At the DFT-PBEsol level, the Ni-Ag-Sn compound Ni2AgSn (No. 40) shows a mean atomic volume of 14.3 Å^3/atom.

At the DFT-r2SCAN level, the Ti-V-Rh compound TiVRh (No. 65) shows a bulk modulus B0 of 171 GPa.

At the DFT-r2SCAN level, ScTiPt2Cu2Al2 (No. 115) shows an ε2 at 3 eV excluding the intraband (Drude) term of 11 and an ε2 at 5 eV excluding the intraband (Drude) term of 13.

According to DFT-r2SCAN, the Y-Ni-Sn compound Y6NiSn2 (No. 189) has an yttrium 4d density of states at the Fermi energy per eV per yttrium atom of 0.68, a nickel 3d density of states at the Fermi energy per eV per nickel atom of 0.28, a tin 5s density of states at the Fermi energy per eV per tin atom of 0.009 and a tin 5p density of states at the Fermi energy per eV per tin atom of 0.35.

At the r2SCAN+rVV10 level, CdMoTe2 (cadmium molybdenum telluride) (No. 8) shows a heat of formation of -0.36 eV atom⁻¹.

According to DFT-r2SCAN, the Ta-Al compound TaAl5 (No. 182) has a heat of formation of -0.18 eV atom⁻¹.

According to r2SCAN+rVV10, OsBr2Cl6 (No. 14) has a hole DOS mass mdh of 2.2 m0, a valence band effective density of states Nv at 300 K of 7.9e+19 per cm³ and an E(VB) − E(VB−1) in the spin channel of the valence-band maximum of 0.23 eV.

At the r2SCAN with HSE06 band edges level, interstitial H in Mg3TeO6 (R3) (in the growth that favours it most) shows a formation energy with the Fermi level at midgap of 0.45 eV.

At the DFT-r2SCAN level, the Ca-Au-Ga compound CaAu3Ga2 (No. 194) shows a computed Eg of 0.00 eV.

According to r2SCAN+U, RbFeCl3·2H2O (No. 54) has an electron effective mass me* along the b direction of 14 m0.

According to DFT-r2SCAN, Y5In2Bi (I4/mcm) has a TC of 158 K, a TMF of 210 K, a Curie-Weiss temperature θCW of 210 K and a magnon bandwidth of 427 meV.

At the r2SCAN with HSE06 band edges level, Ag_{Ca} in α-CaH2 (remark: further charges may be stable) shows a zero-phonon transition energy for electron capture by the q = +1 defect of 2.28 eV, a reorganisation energy λ for electron capture by a centre of charge +1 of 1.44 eV, an avg. phonon energy (e⁻ capture at q = +1) of 98 meV and a classical electron capture barrier for charge state +1 of 0.12 eV.

According to DFT-r2SCAN, MgInF3 (magnesium indium fluoride) (No. 221) has a K/μ of 2.02, a P-wave velocity VP of 5.19 km/s, a shear wave velocity of 2.83 km/s, a mean sound velocity vm of 3.16 km/s, a Debye temperature TD of 395 K and an amorphous limit of the lattice thermal conductivity of 1.1 W/mK.

At the r2SCAN+rVV10 level, I-42d MgSiAs2(001) on P-4m2 AlGaAs2(001) [zincblende (100)], fit 3 (remark: not checked against measurements) shows a valence band lineup (MgSiAs2 measured from AlGaAs2) of -0.07 eV and a conduction band lineup (MgSiAs2 measured from AlGaAs2) of 0.01 eV.

According to MACE-MPA-0+D3(BJ) (machine-learned potential), a free-standing 2D crystal of BiSb5Se6Te3 (No. 8) (2L) has an energy of cleavage of 0.42 J m⁻².

According to r2SCAN+rVV10, CsKMg2P2 (cesium potassium magnesium phosphide) (No. 99) has a basal-plane hole effective mass of 0.68 m0 and a mh* along c of 4.6 m0.